Crystal & Space group & Method & E above hull [meV/atom] & Cohesive energy (E$_{coh}$) [eV per atom] & Electronic density of states at the Fermi level N(E$_{F}$) [per eV per atom] & Unrenormalised electronic heat capacity coefficient [mJ/(mol K²)] & Density ρ [g/cm3] \\
\hline
Sc$_{4}$PdGaAl$_{2}$ & #166 & r²SCAN & 84 & 4.37 & 0.53 & 10.08 & 4.50 \\